Compound; Space group; Theory; Remark; Formation energy [eV atom⁻¹]; measured
orthorhombic BaCaZnF6; Imma; r2SCAN; -; -3.63; -
rhombohedral beryllium difluoride; R-3m; r²SCAN+rVV10; -; -3.49; BeF2 (phase not stated): formation enthalpy -1027 kJ/mol (298 K)
trigonal Cs2LiAlF6; P-3m1; r2SCAN; -; -3.46; -
monoclinic Bi3SbSe2Te4; Pm; MACE-MPA-0+D3(BJ) (machine-learned potential); -; -0.30; -
Sr2MoAgO6; C2/m; SCAN; doubtful: it includes the strain energy of another functional's geometry; -2.29; -
tetragonal InGa7; I4/mmm; r2SCAN; -; 0.14; -
orthorhombic YMg2ZnSn2; Pmc21; r2SCAN; -; -0.35; -
monoclinic Ge5Si3C6; Cm; SCAN+rVV10; doubtful: it includes the strain energy of another functional's geometry; 0.45; -
monoclinic indium orthoniobate; P2/c; r2SCAN; -; -2.51; -
monoclinic K4Ge(P2S6)2; C2/c; PBE; -; -0.68; -
Cs2SrPuO6; Fm-3m; r2SCAN; -; -2.31; -
Mn2W2O9; C2/c; r2SCAN; -; -2.18; -
BaRhGa2; Pmmn; r2SCAN; -; -0.61; -
rhombohedral Cs5K3I8; R-3m; r²SCAN+rVV10; -; -1.72; -
Cd3Hg2STe4; Imm2; r²SCAN+SOC; doubtful: it includes the strain energy of another functional's geometry; -0.46; -
tetragonal Ta2VSi2; P4/mbm; PBEsol; -; -0.59; -
trigonal NbMoAl10; P312; r²SCAN-L; -; -0.25; -
tetragonal Cu3Ag5; P4mm; r2SCAN; -; 0.07; -
SrTaNO2; P4mm; WC; -; -2.44; -
W9Se6S11; C2/m; r²SCAN+rVV10; -; -0.72; -
zircon-type scandium orthophosphate; -; PBEsol; -; -3.03; -
orthorhombic CaPd5Si3; Pnma; r2SCAN; -; -0.78; -
monoclinic H2HgF4; C2/m; r2SCAN; doubtful: it includes the strain energy of another functional's geometry; -1.61; -
monoclinic CeNd5N6; C2/m; r2SCAN; -; -1.63; -